formula & symmetry & functional & V_zz at the Ni nucleus [×10²¹ V/m²] & asymmetry parameter of the electric field gradient at Ni & abs(C_Q) for Ni [MHz] & highest ν_NQR(Ni) [MHz] & V_zz at the Al nucleus [×10²¹ V/m²] & asymmetry parameter of the electric field gradient at Al \\
\hline
NiPt3Al & Cmcm & r²SCAN & -5.87 & 0.02 & 23.0 & 11.5 & -0.74 & 0.43 \\